Simulation summary

Task: estimate the r²SCAN+rVV10 result for Cs2MnPu2Se6 (space group No. 12).
Answer: total magnetic moment per atom 1.18 μB/atom

Task: estimate the r²SCAN with spin–orbit coupling result for La2O21S6 (space group No. 2).
Answer: spin splitting ΔEVB 0.00 meV, valence-band spin-splitting coefficient α 0.00 eV Å, SOC-induced conduction-band spin splitting 0.00 meV and spin-splitting coefficient α for conduction electrons 0.00 eV Å